Simulation summary

r²SCAN+D3(BJ) run on ZnAlAsO (Pca2₁) finished: unit cell volume = 258.9 Å³, number of atoms in the cell = 16
DFT (r2SCAN) run on TiV₂Si (Ama2) finished: unit cell volume (16 atoms) = 220.6 Å³, volume per atom = 13.79 Å³
MACE-MPA-0 (machine-learned potential) run on Ca₂HfRuO₆ (I4/m) finished: unit cell volume = 250.5 Å³, number of atoms in the cell = 20
DFT (PBE) run on BaSrHf₂O₆ (Fm-3m) finished: unit cell volume = 578.6 Å³, number of atoms in the cell = 40